Calculated properties

At the r²SCAN level, BaPtIn3 [I4mm, No. 107] shows a shear modulus of 23 GPa and a Young's modulus of 62 GPa.
According to r²SCAN, delta′-LiAl3 [Pm-3m, No. 221] has a shear modulus of 50 GPa and a Young's modulus of 121 GPa.
At the GGA-PBE level, K2TiReO6 [Fm-3m] shows a shear modulus of 109 GPa and a Young's modulus of 269 GPa.
At the r²SCAN level, Li3Sr4As3F2 [R3m, No. 160] shows a shear modulus of 32.4 GPa and a Young's modulus of 79 GPa.